Compound & Symmetry & System & Functional & Frequency ω at which the normalized cumulative κL reaches 50% [cm^-1] & Frequency ω at which the normalized cumulative κL reaches 90% [cm^-1] \\
\hline
Rh2Te2IBr & Cm & at 300 K & r2SCAN+rVV10 & 46 & 78 \\